Calculated properties

the monoclinic CuHf4Si4 (010) surface [C2/m, No. 12] (CuHf4Si4-terminated, with CuHf4Si4 beneath) was studied in r2SCAN meta-GGA, where its isotropic surface stress f (tensile positive) equals 1.9 N/m.